Computed values

crystal; space group; theory; result
Sr3Bi2O8; R-3m; WC; "cell volume V (hexagonal axes) 658.4 Å³; number of formula units Z 3"
Si₂H₂Cl₄; No. 14; rVV10; cell volume V (16 atoms) 356.8 Å³
Ge(CN2)2; P-4n2; r2SCAN; "volume of the conventional unit cell 229.9 Å³; number of atoms in the cell 14; volume per atom 16.42 Å³"
Hf₃S₄Se₂; No. 8; PBE+D3(BJ); unit cell volume (Z = 2) 404.3 Å³
TaPt₂SSe₅; No. 156; r2SCAN+rVV10; "volume of the conventional unit cell 194.2 Å³; number of atoms in the cell 9"
TaNb2N3; Immm; MACE-MPA-0 (machine-learned potential); "cell volume V 134.3 Å³; number of atoms in the cell 12"
NiPS; No. 29; MACE-MPA-0 (machine-learned potential); cell volume (12 atoms) 172.3 Å³
Pb₇Bi₄Te₁₃; No. 2; r2SCAN+rVV10; "conventional cell volume (24 atoms) 853.0 Å³; volume per atom 35.54 Å³"
1T-PdTe₂; -; SevenNet-0 (machine-learned potential); "unit cell volume 76.93 Å³; number of atoms in the cell 3"
ZnSnO₃; No. 12; SevenNet-l3i5 (machine-learned potential); cell volume (Z = 4) 285.7 Å³
Ba₂MgIn₆; No. 164; r2SCAN; unit cell volume (Z = 1) 268.0 Å³
LaY₂Fe₈Ni; No. 160; r2SCAN; "unit cell volume (hexagonal axes) 575.5 Å³; number of formula units Z 3"
coesite (SiO₂); -; non-SCC DFTB (tight binding); unit cell volume (Z = 16) 528.7 Å³
MgSc₂Ga; No. 123; LAK; "volume of the unit cell 83.60 Å³; number of atoms in the cell 4"
HfTa₃Pd₂Sb₆; No. 42; HSE06; "unit cell volume (48 atoms) 986.5 Å³; volume per atom 20.55 Å³"
AuScO₂; No. 194; r2SCAN; "conventional cell volume (8 atoms) 110.4 Å³; volume per atom 13.80 Å³"
Zr₆MnSnPb; No. 174; r2SCAN+rVV10; "unit cell volume 194.0 Å³; number of formula units Z 1"
Be4Si3CN8; C2; PET-MAD-S 1.6 (machine-learned potential); unit cell volume (32 atoms) 257.8 Å³
cubic LuH₂; -; r2SCAN; "unit cell volume 124.4 Å³; number of formula units Z 4"
Ir2PtNi; I-4m2; PBEsol; "conventional cell volume 107.4 Å³; number of atoms in the cell 8"
Y₃Mn₂As₂F₇; No. 71; r2SCAN+U; "volume of the conventional unit cell 501.8 Å³; number of atoms in the cell 28; volume per atom 17.92 Å³"
LiCuAsP₃; No. 4; r2SCAN+rVV10; "conventional cell volume 208.8 Å³; number of atoms in the cell 12"
Pd₄Pb; No. 87; r2SCAN; "cell volume V 164.0 Å³; number of atoms in the cell 10"
CsHg(PO₄)Xe; No. 5; r2SCAN+rVV10; "volume of the conventional unit cell 372.5 Å³; number of atoms in the cell 16"